{"formula": "ScTiCuZn", "sg": "F-43m", "xc": "DFT-r2SCAN", "net magnetization [μ_B/atom]": 0.36}
{"formula": "Dy3CuSnS7", "sg": "P63", "xc": "DFT-r2SCAN", "remark": "signs depend on the cell's orientation", "d14 coefficient [pC/N]": 2.5, "d15 coefficient [pC/N]": 5.6, "d31 coefficient [pC/N]": 5.9, "d33 coefficient [pC/N]": -17.6}
{"formula": "CdSiP2", "sg": "I-42d", "case": "electron carriers", "xc": "HSE06+SOC", "peak τ-scaled power factor σS²/τ at 300 K [×10¹⁰ W/(m K² s)]": 7.9, "peak τ-scaled power factor σS²/τ at 600 K [×10¹⁰ W/(m K² s)]": 25, "peak τ-scaled power factor σS²/τ at 900 K [×10¹⁰ W/(m K² s)]": 50}
{"formula": "Nb3Ni3Ga2(112) surface", "sg": "Cmcm", "case": "spin polarisation off", "xc": "DFT-r2SCAN", "E_surf [J/m2]": 2.20}
{"formula": "Ba2VSi2O8", "sg": "P4bm", "xc": "r2SCAN+U", "splitting between the top valence band and the next same-spin band [eV]": 1.61}
{"formula": "C13H18N4O3S", "sg": "P-1", "xc": "r2SCAN+rVV10", "E above hull [meV per atom]": 192, "energy of cohesion [eV per atom]": 4.66, "ρ_calc [g/cm³]": 1.45}
{"formula": "alpha-CaF2", "case": "sulfur substituting for fluorine (SF)", "xc": "r2SCAN with HSE06 band edges", "remark": "further charges may be stable", "trap level Et − Ev (0/-) [eV]": 4.83, "trap depth Ec − Et (0/-) [eV]": 4.62}
{"formula": "La2Pd4AuP3", "sg": "P-4m2", "xc": "DFT-r2SCAN", "atomic volume [A^3/atom]": 18.7}
{"formula": "Ba3Nb2HfO9", "sg": "P-3m1", "xc": "vdW-DF-cx", "remark": "doubtful: it includes the strain energy of another functional's geometry", "E_form [eV per atom]": -3.42}
{"formula": "Sr3Hf2VO9", "sg": "C2/m", "xc": "r2SCAN+U", "bulk-to-shear modulus ratio": 1.69, "compressional wave velocity [km/s]": 6.67, "transverse speed of sound [km/s]": 3.84, "Debye sound velocity vD [km/s]": 4.26, "characteristic Debye temperature Θ [K]": 539, "minimal lattice thermal conductivity (k_min) [W/mK]": 1.4}
{"formula": "Pd2PtI6", "sg": "C2/m", "xc": "r2SCAN+rVV10", "E above hull [meV per atom]": 49, "energy of cohesion [eV per atom]": 2.83, "ρ_calc [g/cm³]": 6.67, "ΔEf with SOC [eV per atom]": -0.173}
{"formula": "Zr2Rh3Si", "sg": "R-3m", "xc": "DFT-r2SCAN", "volume-normalized absorption cross section of a small nanosphere in water (400–700 nm) [μm²/μm³]": 13, "volume-normalized absorption cross section of a small nanosphere in water (700–1350 nm) [μm²/μm³]": 3.6}